Calculated properties

- Ag₅Au₃ intermetallic [I-4m2]: DFT-r2SCAN Ag 4d partial density of states at the Fermi level per eV per Ag atom 0.042, Au 5d partial density of states at the Fermi level per eV per Au atom 0.065
- HfZrMnRh intermetallic [F-43m]: DFT-r2SCAN Hf 5d partial density of states at the Fermi level per eV per Hf atom 0.20, Zr 4d partial density of states at the Fermi level per eV per Zr atom 0.23, Mn 3d partial density of states at the Fermi level per eV per Mn atom 0.26, Rh 4d partial density of states at the Fermi level per eV per Rh atom 0.34